First-principles data

* FrLaO₂ in I-42d: HSE06 conventional cell volume 439.2 Å³, number of atoms in the cell 16, volume per atom 27.45 Å³
* Ba₂CmReO₆ in Fm-3m: r2SCAN cell volume V 614.8 Å³, number of atoms in the cell 40
* TeSe2 in P-3m1: HSE06+D3 volume of the conventional unit cell (3 atoms) 75.84 Å³
* Cu3GaS4 in I-42m: r2SCAN conventional cell volume (16 atoms) 287.0 Å³